First-principles data

| Compound | Symmetry | System | Theory | Remark | Result | experiment |
|---|---|---|---|---|---|---|
| alpha-SnO | P4/nmm | sheet, 1 layer | r2SCAN+D3(BJ) | - | heat of formation -1.32 eV/atom | - |
| RbGaCl4 | Pnma | electrons | HSE06+SOC | - | thermopower S with 1e+18 carriers/cm³ at 600 K -504 μV/K; thermopower S with 1e+19 carriers/cm³ at 600 K -309 μV/K; thermopower S with 1e+20 carriers/cm³ at 600 K -136 μV/K; thermopower S with 1e+21 carriers/cm³ at 600 K -52 μV/K | - |
| MgCdSi2P4 | I-4 | Li on Cd's site | r2SCAN with HSE06 band edges | further charges may be stable | acceptor ionization energy (0/1-) 0.30 eV; (0/1-) charge transition level below the CBM 1.82 eV | - |
| zircon-type YVO4 | - | - | r2SCAN+SOC | - | energy separation of the spin-split valence bands 0.00 meV; valence-band spin-splitting coefficient α 0.00 eV Å; conduction-band spin splitting 0.00 meV; SOC-induced spin-splitting parameter α (conduction band) 0.00 eV Å | - |
| tetragonal La2InSn8 | P4/mmm | - | r2SCAN meta-GGA | - | shear modulus 17.1 GPa; modulus of elasticity in tension 45.9 GPa; Poisson's ratio σ 0.34; density ρ 7.01 g/cm^3; bulk modulus (K) 48.5 GPa; universal anisotropy 1.1 | - |
| orthorhombic Sc4C2S | Cmcm | - | r2SCAN meta-GGA | - | principal component of the electric field gradient at the carbon site 0.38 ×10²¹ V/m²; EFG asymmetry (C) 0.31; principal component of the electric field gradient at the sulfur site -2.98 ×10²¹ V/m²; EFG asymmetry (S) 0.67; magnitude of CQ(S) 5.00 MHz; highest-frequency S NQR line 2.68 MHz | - |
| orthorhombic ordered In0.5Ga0.25Al0.25P | Pmm2 | - | r2SCAN meta-GGA | without LO-TO splitting | maximum zone-center phonon frequency (no LO-TO splitting) 430 cm⁻¹ | - |
| tarapacaite (K2CrO4) | - | - | BLYP | it relaxed far from the starting structure | unit-cell parameter a 7.990 Å; length of lattice vector b 6.313 Å; lattice parameter c 10.496 Å | a = 5.92 Å (oP28, on the paper's own axes) |
| amorphous Si66Sr21Ge13 oxide | - | - | r2SCAN+rVV10 | a learned potential made the glass | density ρ 3.094 g/cm^3; modulus of elasticity in tension 61.081 GPa; average number of nearest neighbors per cation 4.575; average bond length d_avg 1.939 Å; formation energy per atom -2.886 eV/atom | - |
| rhombohedral Pd2PtAu | R-3m | - | r2SCAN meta-GGA | - | average palladium spin moment with its induced spin polarisation included 0.25 μB; average platinum spin moment with its induced spin polarisation included 0.32 μB | - |
| cubic RhZn7 | Fm-3m | - | r2SCAN meta-GGA | - | L* (CIELAB colour) 82; colour parameter a* -1; color parameter b* 3; C* (CIELAB color) 3 | - |
| monoclinic Tl3La2BiS6 | C2/m | - | r2SCAN+rVV10 | - | distance to the convex hull 12 meV/atom; cohesive energy (E_coh) 4.37 eV/atom; density ρ 6.36 g/cm^3; E_form (SOC) -1.257 eV/atom | - |
| a-MoSiB (atomic ratio Mo:Si:B = 62:10:28) | - | - | r2SCAN meta-GGA | a learned potential made the glass; not converged | absolute Seebeck coefficient at room temperature -2.7 μV/K | - |
| monoclinic Pd3CuIn | C2/c | - | r2SCAN meta-GGA | - | mean Cu–neighbor distance (12 nearest neighbors) 2.783 Å | - |
| orthorhombic PtF4(110) contacted by fcc Cu(111) | - | - | r2SCAN+rVV10 with HSE06 band edges | this method failed a lab check: a barrier's change between two metals on one substrate | ΦBn 1.06 eV; ΦBp 2.24 eV | - |
| trigonal AcPaNi2Si2 | P-3m1 | - | r2SCAN meta-GGA | - | plasma frequency ωp 1.71 eV; root-mean-square Fermi velocity 2.86 ×10⁵ m/s; interconnect figure of merit ρλ 51.7 ×10⁻¹⁶ Ω m²; ħω_p,min 1.70 eV; ħω_p (max) 1.72 eV; resistivity scaling figure of merit ρλ for the best axis 50.3 ×10⁻¹⁶ Ω m² | - |